DFT results

formula & symmetry & functional & conventional cell volume [Å³] & number of formula units Z \\
\hline
LaYSi$_{2}$ & #38 & r2SCAN & 383.1 & 4 \\